DFT results

formula & space group & case & method & remark & result & experimental value \\
\hline
monoclinic NaTl3Th2Se6 (sodium thallium thorium selenide) & C2/m, no. 12 & - & r2SCAN+rVV10 & - & electrons per atom (filled shells, Se 4p) 4.6; band centre from the valence band top (filled shells, Se 4p) -2.08 eV & - \\
CuZn2AlSe4 & I-42m & Co on Zn's site, in the growth that favours it most & r2SCAN with HSE06 band edges & - & formation energy with Fermi level in mid gap -0.08 eV & - \\
OsO4 & C2/c & - & r2SCANh & - & lattice constant a 9.423 Å; lattice constant b 4.478 Å; lattice constant c 8.572 Å; cell angle β 116.51 degrees & - \\
Ca3Al2O6 & I4/mmm & La on Ca's site, site 4e at 0 0 0.18 & r2SCAN with HSE06 band edges & - & zero phonon line (hole capture at charge 0) 3.55 eV; relaxation energy (hole capture at charge 0) 1.41 eV; mean phonon energy (hole capture at charge 0) 71 meV; lower bound on the Huang Rhys factor (hole capture at charge 0) 19.7; emission peak if radiative (hole capture at charge 0) 2.15 eV & - \\
KMnTiS3 & P-1 & - & r²SCAN & - & electrons per atom (filled shells, K 3p) 6.0; band centre from the valence band top (filled shells, K 3p) -14.48 eV; electrons per atom (filled shells, Mn 3d) 5.4; band centre from the valence band top (filled shells, Mn 3d) -2.98 eV; electrons per atom (filled shells, Ti 3d) 2.7; band centre from the valence band top (filled shells, Ti 3d) -2.60 eV & - \\
orthorhombic Pr2USe5 (praseodymium uranium selenide) & Pnma, no. 62 & - & r2SCAN+rVV10 & - & shear modulus 35.1 GPa; Young's modulus 89.9 GPa; Poisson ratio 0.28; density 7.32 g/cm³; hydrostatic bulk modulus 67.1 GPa; universal anisotropy index 0.13 & - \\
Ca3MoN3 & P63/m & - & r²SCAN & metallic, and in good metals electrons carry most of the heat & bulk over shear modulus 1.85; longitudinal sound speed 5.01 km/s; transverse sound speed 2.81 km/s; mean sound speed 3.13 km/s; Debye temperature 358 K; minimum lattice thermal conductivity 0.87 W/(m K) & - \\
monoclinic C2H3KN10O3 & P21/c, no. 14 & - & HSE & - & calculated band gap 4.31 eV & - \\
monoclinic gallium sesquiselenide & - & - & vdW-DF-cx & - & calculated least direct gap 1.01 eV & band gap = 1.98 eV (β, 300 K, electrical) \\
LiSrP & P63/mmc & - & r²SCAN & - & mean longitudinal polar phonon 33 meV & - \\
triclinic Rb2TiSe2S & P-1, no. 2 & - & r2SCAN with spin–orbit coupling & - & valence spin splitting 0.00 meV; valence spin splitting coefficient α 0.00 eV Å; conduction spin splitting 0.00 meV; conduction spin splitting coefficient α 0.00 eV Å & - \\
Cd2BeO3 & Cmc21 & V on Cd's site, in the growth that favours it most & r2SCAN with HSE06 band edges & further charges may be stable & formation energy with Fermi level at valence band top (charge +3) -5.20 eV; formation energy with Fermi level at valence band top (charge +2) -4.00 eV & - \\
CuPN2 & I-42d & Zn on Cu's site & r2SCAN with HSE06 band edges & - & transition level above valence band (+1/0) 3.23 eV; transition level below conduction band (+1/0) 0.05 eV & - \\
monoclinic LaMn2AsN2 & P21/m, no. 11 & - & r²SCAN & - & nearest neighbours (Mn–N) 1.81 Å; nearest neighbours (Mn–As) 2.39 Å; nearest neighbours (La–N) 2.42 Å & - \\
zircon-type scandium orthoarsenate & - & 600 K & r²SCAN & - & cubic forces at classical thermal displacements percent of harmonic 20; four phonon percent of heat carrying phonons scattering 13; tunnelling percent of conductivity 14 & - \\
hexagonal ordered Ba0.5Sr0.5Pt & P-6m2, no. 187 & - & r²SCAN & - & interband ε2 (0.5 eV) 73; interband ε2 (0.75 eV) 26; interband ε2 (1 eV) 9.9; interband ε2 (1.25 eV) 7.3; interband ε2 (1.5 eV) 7.3; interband ε2 (2 eV) 5.8 & - \\